Within r2SCAN+SOC, intermetallic TaW₂Ag [Fm3̄m, #225] is found to have a unit cell volume (Z = 4) of 265.2 Å³ and a volume per atom of 16.57 Å³.

Within r²SCAN, magnesium copper silicide (MgCuSi) [Pnma, #62] is found to have a unit cell volume of 181.4 Å³, a number of formula units Z of 4 and a volume per atom of 15.12 Å³.

intermetallic Pt₂MnGa [Fm3̄m, #225] was studied in SevenNet-0 (machine-learned potential), where its unit cell volume equals 241.5 Å³, its number of atoms in the cell equals 16 and its volume per atom equals 15.10 Å³.

sodium yttrium bismuth oxide (Na₂YBiO₄) [P2/m, #10] was studied in HSE, where its unit cell volume equals 115.4 Å³ and its number of formula units Z equals 1.

Within PET-MAD-S 1.6 (machine-learned potential), rock-salt hafnium(III) nitride is found to have a unit cell volume (8 atoms) of 92.96 Å³ and a volume per atom of 11.62 Å³.

Within r2SCANh, Ag₁₆B₁₅NO₃₂ [P1, #1] is found to have a unit cell volume (64 atoms) of 920.3 Å³ and a volume per atom of 14.38 Å³.

Sc3Ni5Cu7Cd3 [P3m1] was studied in r2SCAN+rVV10, where its unit cell volume equals 245.3 Å³ and its number of atoms in the cell equals 18.

cesium silver bromide (CsAg₃Br₄) [Pm3̄m, #221] was studied in LDA, where its unit cell volume equals 219.5 Å³ and its number of formula units Z equals 1.

InAlNSb [R3m] was studied in GGA-PBE, where its unit cell volume (hexagonal axes) equals 267.3 Å³ and its number of formula units Z equals 3.

Within HSE, AsCd₂InS₂ [Cmc2₁, #36] is found to have a unit cell volume of 638.2 Å³ and a number of atoms in the cell of 24.

Within r²SCAN, BaAgBi [P63/mmc] is found to have a unit cell volume of 201.1 Å³ and a number of formula units Z of 2.

Within r²SCAN, scandium hafnium germanide (ScHfGe) [P4/nmm, #129] is found to have a unit cell volume (Z = 2) of 122.8 Å³ and a volume per atom of 20.47 Å³.

TiCu2Sb [P4/mmm] was studied in PET-OMAD-S (machine-learned potential), where its unit cell volume (4 atoms) equals 59.80 Å³.

iron iridium silicide (Fe₆IrSi) [P4/mmm, #123] was studied in r²SCAN, where its unit cell volume (8 atoms) equals 96.72 Å³.

Ge₃Se₂Sn₃Te₄ [Cm, #8] was studied in rVV10, where its unit cell volume equals 723.5 Å³ and its number of atoms in the cell equals 24.

silver rhodium sulfide (AgRhS₂) [P3m1, #156] was studied in SCAN, where its unit cell volume (4 atoms) equals 71.91 Å³.

intermetallic MoRuCo [P2₁/m, #11] was studied in GGA-PBEsol, where its unit cell volume (Z = 2) equals 77.23 Å³.

Within MEAM (force field), intermetallic Fe₃CoNi₂ [C2/m, #12] (remark: doubtful: it relaxed to a cell whose proportions differ from the given one's by over 8%) is found to have a unit cell volume of 138.0 Å³ and a number of formula units Z of 2.

Within GGA-PBE, CaIrSn2 [Cmcm] is found to have a unit cell volume of 364.5 Å³ and a number of formula units Z of 4.

Within PET-OMat-S (machine-learned potential), GeNi₆Si₅ [Pmm2, #25] (remark: doubtful: it relaxed to a cell whose proportions differ from the given one's by over 8%) is found to have a unit cell volume of 142.1 Å³, a number of atoms in the cell of 12 and a volume per atom of 11.84 Å³.

Fe8Co7Pt [P4/mmm] was studied in GGA-PBE, where its unit cell volume equals 188.5 Å³ and its number of formula units Z equals 1.

lithium sodium tantalum oxide (LiNaTa₂O₆) [Amm2, #38] was studied in GGA-PBEsol, where its unit cell volume equals 245.9 Å³ and its number of atoms in the cell equals 20.

Within PET-MAD-S 1.6 (machine-learned potential), intermetallic RuPt₂ [I4/mmm, #139] is found to have a unit cell volume (6 atoms) of 87.79 Å³.

Hg3Zn3S5Se [P3m1] was studied in Stillinger-Weber (force field), where its unit cell volume equals 274.2 Å³ and its number of formula units Z equals 1.